Fe2Co2Ni3 (C2/m) was studied in r2SCAN + SOC, where its m_orb(Co) for M ∥ b equals 0.064 μ_B.
Within r2SCAN meta-GGA, Fe3SnGe (R-3m, rhombohedral) is found to have a dω_max/dP of 5.1 cm-1/GPa, a −d ln ω_max/d ln V of 1.79 and a modulus of volume elasticity of 99 GPa.